Computed values

hexagonal Au5AgMg3 in P63/mcm, no. 193
functional: r2SCAN meta-GGA
D(EF): 0.31 per eV per atom

C36H34N2NiO6 in P-1
functional: r2SCAN+rVV10
bulk modulus K: 15 GPa

Ta2CrIr in P4/mmm
functional: TASK
DOS within ~0.2 eV of EF: 0.614 states/eV per atom
mean magnitude of the group velocity on the Fermi surface: 4.216 10⁵ m/s

orthorhombic Ti2SrO5 in Cmcm, no. 63, holes in the valence band
functional: r2SCAN + spin-orbit coupling
Seebeck coefficient at 900 K and a carrier concentration of 1e+18 cm⁻³: 754 μV/K
Seebeck coefficient at 900 K and a carrier concentration of 1e+19 cm⁻³: 556 μV/K
Seebeck coefficient at 900 K and a carrier concentration of 1e+20 cm⁻³: 358 μV/K
Seebeck coefficient at 900 K and a carrier concentration of 1e+21 cm⁻³: 171 μV/K

tetragonal Sn2O5S in P-421c, no. 114, In atom occupying a Sn lattice site, 8e (0.02, 0.29, 0.76), under optimal growth conditions for forming this defect
functional: r2SCAN with HSE06 band edges
formation energy (charge +3, Fermi level at VBM): -2.11 eV
formation energy (charge +2, Fermi level at VBM): -0.78 eV
formation energy (charge +1, Fermi level at VBM): -0.21 eV
formation energy (charge 0, Fermi level at VBM): 1.81 eV
formation energy (charge -1, Fermi level at VBM): 3.50 eV

tetragonal AlScAs2S8 in P-4, no. 81
functional: r2SCAN+D3(BJ)-ATM
remark: doubtful: the cell and its end members may not have kept one structure
mixing energy relative to ScAsS4 and AlAsS4 in the I-4 structure: 11.82 meV atom⁻¹

tetragonal Ti4CaO9 in P4/n, no. 85, T/K = 600
functional: r2SCAN meta-GGA
lattice thermal conductivity κL of an individual 100 nm crystallite along the a axis: 3.2 W/mK
b-axis lattice thermal conductivity of a single 100 nm grain: 3.2 W/mK
intragrain lattice thermal conductivity along c for a grain size of 100 nm: 2.2 W/mK

GaAs, complex of interstitial Li and a B atom occupying a Ga lattice site
functional: HSE06 hybrid DFT
association energy for (B_Ga-Li_i)^{•} formed from B_Ga^{×} + Li_i^{•} (positive means attraction): -0.10 eV

orthorhombic Cu3Ba2As4 in Ibam, no. 72
functional: r2SCAN meta-GGA
5p orbital population per Ba atom (occupied states): 6.0
Ba 5p-band center vs. EF (occupied states): -13.52 eV
3d orbital population per Cu atom (occupied states): 9.7
Cu 3d-band center vs. EF (occupied states): -3.04 eV
4s orbital population per As atom (occupied states): 1.7
As 4s-band center vs. EF (occupied states): -11.05 eV

Mn3Rh4Cu in Pmmm
functional: r2SCAN meta-GGA
3d orbital population per Mn atom (occupied states): 5.5
Mn 3d-band center vs. EF (occupied states): -2.65 eV
4d orbital population per Rh atom (occupied states): 8.4
Rh 4d-band center vs. EF (occupied states): -2.51 eV
3d orbital population per Cu atom (occupied states): 9.7
Cu 3d-band center vs. EF (occupied states): -2.53 eV

K2SnCl4·H2O in Pnma
functional: r2SCAN meta-GGA
hole eff. mass (b direction): 2.6 m0
a-axis hole mass mh,a: 7.3 m0
mh* (∥ c): 10 m0

largely disordered NiSc on amorphous ZrO2
functional: r2SCAN meta-GGA
remark: a learned potential made the glass
work function of the separated electrode: 3.129 eV
unrelaxed W_sep: 4.479 J/m^2